First-principles data

- Bi2FeAlO6 (space group C2/m): PET-OMat-S (machine-learned potential) unit cell volume (Z = 2) 240.8 Å³